Simulation summary

## CuAgBr$_2$Cl$_2$ [C2, #5]
rVV10+SOC results
remark: not the ground state
total magnetic moment per atom: 0.06 μB per atom